DFT results

We ran r2SCAN+rVV10 on TbBi₂O₄I [P4/mmm] (remark: 4f moments left out) and found that its magnetic moment is 0.00 μB per atom.
When Cs₅AuSn₄ [P2₁] is calculated with r²SCAN, the magnetic moment is 0.00 μB per atom.
When BaCoRuP₂ [I4̄m2] is calculated with r2SCAN+rVV10, the magnetic moment is 0.00 μB per atom.
When MnCrSi2O6 [C2/c] is calculated with r2SCAN+U+rVV10, the magnetic moment is 0.00 μB per atom.
When Nb₂Si [I4/mcm] is calculated with r²SCAN, the magnetic moment is 0.00 μB per atom.
When BaHfN₂ [P4/nmm] is calculated with GGA-PBE, the magnetic moment is 0.00 μB per atom.
We ran GGA-PBEsol on ScAuZn₂ [F4̄3m] and found that its magnetic moment is 0.00 μB per atom.
When laurionite-type Pb(OH)Br is calculated with r2SCAN+rVV10, the magnetic moment is 0.00 μB per atom.
We ran r2SCAN+rVV10 on Mn₅Cu₈Sb [Cmmm] and found that its magnetic moment is 0.85 μB per atom.
We ran r2SCAN+D3 on (HF)3(NF3) [P1] and found that its magnetic moment is 0.00 μB per atom.
When MnPd₂F₆ [P2] is calculated with r2SCAN+U, the magnetic moment is 0.11 μB per atom.
When Rh₂HgBi₆ [R3̄] is calculated with r2SCAN+D4, the magnetic moment is 0.00 μB per atom.